Simulation summary

Formula & Symmetry & Method & Remark & ΔE_mix vs. P4/mmm Cs₂PbSnBr₆ and P4/mmm Cs₂PbSnCl₆ [meV per atom] \\
\hline
orthorhombic Cs₂PbSnBr₅Cl & Amm2 & PBE & doubtful: the cell and its end members may not have kept one structure & 1.060 \\